Computed values

We ran r²SCAN on In5Mg5Sr2 (Pmmm) and found that its real part of the relative permittivity at 633 nm is -14 and its Im(ε) at 633 nm is 19.
When Sn4Ag4Ba3 (Immm) is calculated with r²SCAN, the average volume of barium atoms by Bader partitioning is 29.3 Å³, the average volume of silver atoms by Bader partitioning is 27.3 Å³ and the average volume of tin atoms by Bader partitioning is 33.4 Å³.
When Mo2N3 (021) (Cmc2_1) is calculated with r²SCAN, the surface formation energy is 1.0 J m⁻².
We ran rev-vdW-DF2 on ordered AlSb0.5As0.5 (P4/mmm) and found that its average volume per atom is 21 Å3/atom.
When HfZrSeS5 (Pm) is calculated with HSE, the computed direct gap Eg^dir is 1.88 eV, the bandgap calculated with spin–orbit coupling (SOC) is 1.75 eV and the computed lowest direct bandgap including spin-orbit interaction is 1.86 eV.
We ran r²SCAN on HfSrN2 (P4/nmm) (T/K = 600) and found that its cutoff frequency for 50% of the phonon heat transport in 100 nm grains is 106 cm⁻¹ and its cutoff frequency for 90% of the phonon heat transport in 100 nm grains is 544 cm⁻¹.
When CsCl-type MgSc is calculated with r²SCAN, the root-mean-square displacement of Sc along one axis at 298 K is 0.108 angstrom and the root-mean-square displacement of Mg along one axis at 298 K is 0.110 angstrom.
When a vacant La site (VLa) in InLaS3 (Pnma) is calculated with HSE, the (3-/-) charge transition level above the VBM is 1.14 eV and the (3-/-) charge transition level below the CBM is 0.65 eV.
We ran r²SCAN+U on Ag2CuF5 (Pbam) and found that its silver electric field gradient (Vzz) is -10.4 ×10²¹ V/m², its silver electric field gradient (EFG) asymmetry parameter is 0.23, its copper electric field gradient (Vzz) is 26.0 ×10²¹ V/m², its copper electric field gradient (EFG) asymmetry parameter is 0.24, its magnitude of the Cu quadrupole coupling constant is 138 MHz and its Cu NQR frequency ν_NQR (highest line) is 69.8 MHz.
We ran LDA on Sn3Zr2Se10 (C2/m) ([010] axis strained uniaxially by +0.8%) and found that its average volume per atom is 25 Å3/atom.
We ran r²SCAN on Ca3Fe4Ge4 (I-43m) and found that its d(log moment)/d(log volume) is 0.83 and its bulk modulus (K) is 75.4 GPa.
We ran r²SCAN+rVV10 and r²SCAN on ZnAl2Te2Se2 (P1) (remark: signs depend on the cell's orientation) and found that its piezoelectric coefficient e11 is -0.03 C/m2, its piezoelectric coefficient e12 is -0.03 C/m2, its piezoelectric coefficient e13 is -0.04 C/m2, its piezoelectric coefficient e14 is 0.07 C/m2, its piezoelectric coefficient e15 is -0.02 C/m2 and its piezoelectric coefficient e16 is 0.00 C/m2.